Calculated properties

DFT (r2SCAN) gives AgTlF$_{4}$ (Cmmm) an electron DOS mass m$_{de}$ of 0.56 m₀, an effective conduction band density of states (300 K) of 1.1e+19 per cm³, a hole mass of 5.9 m₀, a hole density-of-states effective mass of 14 m₀, a valence-band effective DOS at 300 K of 1.3e+21 per cm³ and an energy separation ΔE to the next valence band of 0.05 eV.
r2SCAN+D4 gives Al$_{2}$CaTe$_{4}$ (P4/nbm) a calculated direct gap E$_{g}$,dir of 1.806 eV.
DFT (r2SCAN) gives In$_{3}$Pd (Pnma) a V$_{zz}$(Pd) of 0.39 ×10²¹ V/m², a η$_{Q}$(Pd) of 0.19, a modulus of the palladium nuclear quadrupole coupling e²Qq/h of 6.17 MHz and a frequency of the uppermost Pd NQR line of 1.84 MHz.
DFT (LDA) predicts that HfTe$_{2}$ (P6$_{3}$mc) (using the TiTe$_{2}$ cell parameters) has a DOS near E$_{F}$ (about ±0.2 eV) of 0.375 states/eV per atom.
r2SCAN with HSE06 band edges predicts that V$_\text{F}$ in AlSrF$_{5}$ (P2$_{1}$/c) (Wyckoff site 4e at 0.22, 0.61, 0.85, growth conditions giving the lowest defect formation energy) has a ΔE$_{f}$(q = +1) with the Fermi energy at the VBM of -5.84 eV, a ΔE$_{f}$(q = 0) with the Fermi energy at the VBM of 1.83 eV and a ΔE$_{f}$(q = -1) with the Fermi energy at the VBM of 10.07 eV.
DFT (r2SCAN) gives 24R-SiC (R3m) a highest polar LO phonon frequency of 978 cm-1. When SiC (cubic, F-43m) is measured, the zone-centre LO phonon is 972 cm⁻¹.
DFT (r2SCAN) predicts that CeCa$_{4}$N$_{4}$ (C2/m) has a square root of the a-axis mean-square displacement of Ca at 298 K of 0.084 angstrom, a √⟨u_b²⟩ of Ca at 298 K of 0.083 angstrom, an rms displacement of Ca along c at 298 K of 0.081 angstrom, a square root of the a-axis mean-square displacement of Ce at 298 K of 0.073 angstrom, a √⟨u_b²⟩ of Ce at 298 K of 0.062 angstrom and an rms displacement of Ce along c at 298 K of 0.074 angstrom.
DFT (r2SCAN) gives Sn$_{2}$PtIr (P-3m1) a V$_{zz}$(Sn) of 7.45 ×10²¹ V/m² and a η$_{Q}$(Sn) of 0.00.
DFT (r2SCAN) predicts that Sr3In2GeSi (Imm2) has a CIELAB lightness L* of 72, an a* of -3, a CIELAB b* of -3 and a chroma C* of 4.
DFT (r2SCAN) gives Co$_{3}$Ge$_{7}$ (Im-3m) a formation energy per atom of 0.04 eV per atom.
DFT (r2SCAN) predicts that ZnPdCa$_{2}$ (P4/mmm) has an imaginary part of the dielectric constant due to interband transitions at 3 eV of 5.9 and an imaginary part of the dielectric constant due to interband transitions at 5 eV of 4.6.
r2SCAN+rVV10 gives SnZnCu$_{2}$Te$_{2}$Se$_{2}$ (C2) a C44 of 34.6 GPa, a C55 of 22.7 GPa, a C66 of 35.4 GPa, a C15 of -9.2 GPa, a C25 of 0.3 GPa and a C35 of 9.8 GPa.